Computed values

Task: estimate the DFT-r2SCAN result for the La-Pd-Au compound La3Pd4Au2 (space group C2/m).
Answer: average interband contribution to Im(ε) in the 800–2500 nm range 26

Task: estimate the DFT-r2SCAN result for CaIrGa5 (space group P4/mmm).
Answer: average interband contribution to Im(ε) in the 800–2500 nm range 33

Q: What does DFT-r2SCAN give for the Cr-Ni-Ir compound Cr2NiIr2 (space group C2/m)?
A: The average interband contribution to Im(ε) in the 800–2500 nm range is 75.

Q: What does DFT-r2SCAN give for the Zr-Fe-Ir compound Zr2FeIr (space group P4/mmm)?
A: The average interband contribution to Im(ε) in the 800–2500 nm range is 36.

Q: What does DFT-r2SCAN give for the Ba-Sn compound BaSn4 (space group I4/mmm)?
A: The average interband contribution to Im(ε) in the 800–2500 nm range is 23.

Q: What does DFT-r2SCAN give for TiTaAlC (space group P-6m2)?
A: The average interband contribution to Im(ε) in the 800–2500 nm range is 30.

Task: estimate the DFT-r2SCAN result for the Y-Mg-Rh-Ir compound Y3Mg3Rh2Ir (space group P-62m).
Answer: average interband contribution to Im(ε) in the 800–2500 nm range 41

Q: What does DFT-r2SCAN give for the Ca-Sc-In-Ga compound CaScInGa (space group P4mm)?
A: The average interband contribution to Im(ε) in the 800–2500 nm range is 24.

Task: estimate the DFT-r2SCAN result for the La-Ga-Al compound La3Ga4Al4 (space group Immm).
Answer: average interband contribution to Im(ε) in the 800–2500 nm range 35

Task: estimate the DFT-r2SCAN result for Hf2WIn (space group P4/mmm).
Answer: average interband contribution to Im(ε) in the 800–2500 nm range 19

Task: estimate the r2SCAN+rVV10 result for Zr2AsTe2 (space group R-3m).
Answer: average interband contribution to Im(ε) in the 800–2500 nm range 9.2

Q: What does DFT-r2SCAN give for the Mg-Hf-Zn-In compound MgHfZnIn (space group Pmmm)?
A: The average interband contribution to Im(ε) in the 800–2500 nm range is 21.

Task: estimate the DFT-r2SCAN result for the Hf-Ta-Al compound Hf2TaAl (space group P4/mmm).
Answer: average interband contribution to Im(ε) in the 800–2500 nm range 39

Q: What does DFT-r2SCAN give for La2Ni3AgSi4 (space group P-4m2)?
A: The average interband contribution to Im(ε) in the 800–2500 nm range is 27.

Task: estimate the DFT-r2SCAN result for the magnesium manganese germanide MgMnGe (space group P4/nmm).
Answer: average interband contribution to Im(ε) in the 800–2500 nm range 11

Q: What does DFT-r2SCAN give for the scandium silver germanide Sc2AgGe2 (space group P4/mbm)?
A: The average interband contribution to Im(ε) in the 800–2500 nm range is 23.

Q: What does DFT-r2SCAN give for the magnesium molybdenum boride MgMoB4 (space group Immm)?
A: The average interband contribution to Im(ε) in the 800–2500 nm range is 35.

Task: estimate the r2SCAN+rVV10 result for La8Sb4AsSe3 (space group R-3m).
Answer: average interband contribution to Im(ε) in the 800–2500 nm range 1.5

Q: What does DFT-r2SCAN give for the Rh-Pt-Sn compound Rh2PtSn2 (space group Cmc21)?
A: The average interband contribution to Im(ε) in the 800–2500 nm range is 33.

Task: estimate the DFT-r2SCAN result for the scandium hafnium nickel germanide ScHf2Ni4Ge4 (space group Immm).
Answer: average interband contribution to Im(ε) in the 800–2500 nm range 24

Q: What does DFT-r2SCAN give for the Nb-Rh-Ir-Ga compound NbRhIrGa (space group I-4m2)?
A: The average interband contribution to Im(ε) in the 800–2500 nm range is 31.

Task: estimate the DFT-r2SCAN result for the La-Zr-Ni compound La2ZrNi9 (space group R-3m).
Answer: average interband contribution to Im(ε) in the 800–2500 nm range 53

Q: What does DFT-r2SCAN give for the Ru-Rh-Pt compound RuRhPt2 (space group Cm)?
A: The average interband contribution to Im(ε) in the 800–2500 nm range is 123.

Task: estimate the DFT-r2SCAN result for the Sc-Rh-In compound Sc6RhIn5 (space group Cmmm).
Answer: average interband contribution to Im(ε) in the 800–2500 nm range 38